First-principles data

We ran r²SCAN+U on triclinic Pb₂CoTeO₆ [P1̄] and found that its magnetization M is 0.00 μ_B/atom.
We ran PBEsol on hexagonal MgRh₅ [P6̄2m] (remark: without LO-TO splitting) and found that its highest Γ-point phonon frequency is 324 1/cm.
We ran r²SCAN+rVV10 on the orthorhombic HgCd₂Te₂Se (100) surface [Cmc2₁] and found that its E_surf is 0.31 J m-2.
When rhombohedral KBrF₂ [R3̄m] is calculated with r2SCAN, the convex hull distance ΔE_hull is 0.0 meV atom⁻¹, the cohesive energy of the solid is 2.86 eV/atom and the mass density is 2.73 g/cm³.
We ran TASK on ZrTiSe3Te [P3m1] (remark: doubtful) and found that its average DOS within approximately ±0.4 eV of the Fermi level is 0.221 states/eV per atom.
We ran r²SCAN+rVV10 on the 119Sn Mössbauer spectrum of PdSnS4 [C2/m] and found that its Sn isomer shift δ (vs. CaSnO₃ or SnO₂) is 1.24 mm/s, its nuclear quadrupole splitting of Sn is -0.35 mm/s, its principal component of the electric field gradient at the tin site is 3.65 ×10²¹ V/m² and its η of the EFG at Sn is 0.95.
When tetragonal Pt₂AgGa₂ [P4/mbm] is calculated with r²SCAN+SOC, the average DOS within approximately ±0.4 eV of the Fermi level is 0.219 states/eV per atom.
We ran r2SCAN on Ta4WMo [P4/mmm] and found that its average interband ε₂ between 800 and 2500 nm is 28.
We ran r²SCAN with HSE06 band edges on Ti_Ga in rhombohedral ZnInGaO₄ [R3m] (under the most favorable growth conditions for the defect) (remark: further charges may be stable) and found that its defect formation enthalpy with the Fermi energy at midgap is -1.07 eV.
We ran r²SCAN+rVV10 on amorphous germanium-arsenic-selenium (17 at.% Ge, 8 at.% As and 75 at.% Se) (remark: a learned potential made the glass; this method failed its lab check; its conductivities tend to be low) and found that its AF thermal conductivity at 600 K is 0.134 W/m·K.
We ran r2SCAN on neutral Bᵢ in monoclinic Ga₃Al₄BN₈ [Cm] (supercell size: 48 atoms) and found that its calculated width of the largest electronic gap close to EF is 1.339 eV and its calculated HOMO-LUMO gap is 0.882 eV.
When rhombohedral MgPtSc₂O₆ [R3̄] is calculated with r²SCAN shifted to the HSE06 gap, the optical absorption edge at 1 μm⁻¹ (direct transitions only) is 4.08 eV, the calculated blueshift of the absorption onset from the bandgap is 0.10 eV, the optical absorption edge at 10 μm⁻¹ (direct transitions only) is 4.42 eV, the direct optical absorption coefficient α at λ = 589 nm is 0.00 per μm and the theoretical maximum power conversion efficiency of a 0.5 μm thick solar cell from direct absorption is 0.0 %.
We ran r2SCAN on rock-salt SrO (+1% strain along [110], no Poisson relaxation) and found that its strain energy Es is 0.780 meV atom⁻¹ and its uniaxial stress (tension positive) is 1.688 GPa.
We ran the Bethe-Salpeter equation (on r²SCAN's bands) on HXeF [R3m] and found that its S1 exciton binding energy (BSE) is 1.885 eV, its ΔEST is 1063.0 meV, its f_osc (first bright exciton, optimal polarization) is 0.4 per nm³, its total oscillator strength of the lowest bright exciton is 0.29 per nm³, its energy spacing from the lowest singlet exciton (S1) to the first nondark one is 0.000 meV and its E(first bright exciton) − E(S1) is 0.000 meV.
When triclinic Ba₂Al₃O₆F [P1̄] is calculated with r²SCAN+SOC, the spin splitting of the valence band is 0.00 meV, the spin-splitting parameter α of the valence band is 0.00 eV Å, the conduction-band spin splitting is 0.00 meV and the spin-splitting coefficient αCB is 0.00 eV Å.
When AgHgSe2 [R-3m] is calculated with the relaxation of a second structure type (r²SCAN+rVV10), the DFT bandgap difference (chalcopyrite minus original structure) is 0.00 eV and the ΔV/V0 (original phase → chalcopyrite) is 25.1 %.
We ran r²SCAN+rVV10 on rhombohedral TlBaSeBr [R3̄m] and found that its atomic volume is 36.7 A^3/atom.
We ran r²SCAN with HSE06 band edges on V_Sb in triclinic Ba₁₀Bi₇Sb₃O₃₀ [P1̄] (most favourable growth environment for this defect, position 2i, (x, y, z) = (0.2, 0.9, 0.7)) (remark: further charges may be stable) and found that its defect formation enthalpy with the Fermi energy at midgap is 3.49 eV.
We ran r²SCAN with HSE06 band edges on F_O in tetragonal CaWO₄ (remark: further charges may be stable) and found that its photoluminescence linewidth at 300 K for recombination of a valence-band hole with the defect in charge state 0 is 0.68 eV.
We ran r²SCAN+rVV10 on hexagonal ZnIn2S4 [P-3m1] (at 300 K) and found that its size of cubic forces relative to harmonic forces in per cent for classical thermal motion is 20, its Γ_4ph as a percentage of Γ_total for heat-carrying phonons is 11 and its 100 × κC/(κP + κC) is 3.
We ran PBEsol on orthorhombic BaPbLu₄O₈ [Amm2] (+3% (001) biaxial strain) and found that its calculated energy band gap is 2.69 eV.
We ran r²SCAN+rVV10 on monoclinic BaSrSiSe₄ [P2₁/m] and found that its energy spacing of the two uppermost valence bands is 0.10 eV.
We ran r2SCAN on perovskite CaPbO₃ and found that its average Bader volume of Ca is 11.9 Å³, its average Bader volume of Pb is 13.7 Å³ and its average Bader volume of O is 14.3 Å³.
When rhombohedral CaY₃Sc₄Te₈ [R3̄m] is calculated with r2SCAN, the bulk elastic modulus is 62 GPa.
When orthorhombic SrLaAg₁₀ [Pmmm] is calculated with r2SCAN, the ρλ along the worst axis is 24.4 ×10⁻¹⁶ Ω m².
We ran r²SCAN shifted to the HSE06 gap on cubic NaLi₃Pa₄O₁₂ [Im3̄] and found that its long-wavelength index of refraction is 1.97, its electronic part of the relative permittivity (εel) is 3.89, its refractive index at 589 nm is 2.01, its constringence is 36, its optical absorption edge at 1 μm⁻¹ (direct transitions only) is 5.37 eV and its calculated blueshift of the absorption onset from the bandgap is 0.34 eV.
When monoclinic Zr₄Co₃Ge [Pm] is calculated with r2SCAN, the principal component of the electric field gradient at the germanium site is 6.09 ×10²¹ V/m², the η of the EFG at Ge is 0.58, the absolute value of the nuclear quadrupole coupling constant of germanium is 28.8 MHz and the highest ν_NQR(Ge) is 4.68 MHz.
When HfTe3 [P21/m] is calculated with PBEsol+SOC, the superconducting pairing gap is 0.017 meV, the London length λL is 60 nm, the SC coherence length (ξ) is 6200 nm, the electronic specific heat coefficient γ including electron-phonon enhancement is 4.3 mJ/(K² mol of formula units), the sum of the spin-up and spin-down DOS at the Fermi energy is 0.33 per eV per atom and the plasma frequency is 3.8 eV.
When tetragonal YCoIn₅ [P4/mmm] (ε_[001] = +1.6%, uniaxial) is calculated with PET-OMat-S (machine-learned potential), the atomic volume is 22.7 A^3/atom.
We ran r2SCAN on Ca3Mn2N4 [C2/m] (spins ferromagnetic) (remark: doubtful: it includes the strain energy of another functional's geometry) and found that its E_form is -0.81 eV/atom.
When trigonal SnSiTe₃ [P3̄1m] is calculated with HSE06 (remark: doubtful: it includes the strain energy of another functional's geometry), the E_form is -0.18 eV/atom.
When YSc5N6 [C2/m] is calculated with r2SCAN, the ε∞ (r2SCAN) is 10.17.